MgCd2Zn3S6 (P3m1), +2% biaxial strain in the (11-20) plane; HSE06; computed energy band gap: 2.38 eV